First-principles data

Crystal & Symmetry & Method & Result \\
\hline
monoclinic Nb$_2$AsP & Cm & r²SCAN & unit cell volume 401.7 Å³; number of atoms in the cell 24 \\
tetragonal ZrVGe & I4/mmm & r2SCAN+rVV10 & cell volume V 203.6 Å³; number of formula units Z 4 \\
Nd4Cd15S21 & P31m & r²SCAN & conventional cell volume 1051 Å³; number of atoms in the cell 40; volume per atom 26.27 Å³ \\
tetragonal Fe$_2$Co$_4$GaSi & I4$_1$/amd & r²SCAN & unit cell volume (32 atoms) 357.1 Å³ \\